DFT results

Hg(PF6)Cl in C2 by r2SCAN → r2SCAN gap without the coupling 2.57 eV
ordered Mg₀.₅Cd₀.₅Te in P4̄m2 by r2SCAN → r2SCAN gap without the coupling 2.06 eV